First-principles data

formula; symmetry; theory; result
PdMn; #123; PBEsol; "unit-cell volume 28.39 Å³; number of formula units Z 1; volume per atom 14.20 Å³"
MoZrN2; #62; r2SCAN; "unit-cell volume 176.2 Å³; number of formula units Z 4"
Mg9Zn3As4Te6; P3m1; r2SCAN+rVV10; "unit-cell volume (22 atoms) 503.4 Å³; volume per atom 22.88 Å³"
MoY2O6; #136; r2SCAN; unit-cell volume (Z = 2) 242.6 Å³
alpha-Sr2VO4; I4/mmm; r2SCAN+U; unit-cell volume (Z = 2) 186.9 Å³
Tl2RbI3; #164; r2SCAN; unit-cell volume (Z = 1) 239.8 Å³
Mg5S2SeTe2; R3m; r2SCAN+D3(BJ)-ATM; "unit-cell volume (hexagonal axes) 814.9 Å³; number of formula units Z 3"
InTi3O; #221; r2SCAN; "unit-cell volume 74.15 Å³; number of formula units Z 1"
Ir2FeTh; #123; r2SCAN; "unit-cell volume 70.88 Å³; number of atoms in the cell 4; volume per atom 17.72 Å³"
Ti2AlKO6; #15; r2SCAN; "unit-cell volume 592.6 Å³; number of formula units Z 4; volume per atom 14.81 Å³"
Ba3Pt3AlZn2In3; Cm; SG4; unit-cell volume (24 atoms) 620.3 Å³
ScInAlN3; I4mm; PET-OMAD-S (machine-learned potential); unit-cell volume (12 atoms) 130.2 Å³
SrLaAgTe3; P21/m; PET-OMat-S+D3(BJ) (machine-learned potential); "unit-cell volume 387.0 Å³; number of atoms in the cell 12"
SO2; #15; r2SCAN+D3(BJ); unit-cell volume (12 atoms) 164.6 Å³
CV2; #164; LDA; "unit-cell volume 30.97 Å³; number of atoms in the cell 3"
CdZn7S6Te2; P3m1; PBEsol; "unit-cell volume 350.9 Å³; number of atoms in the cell 16"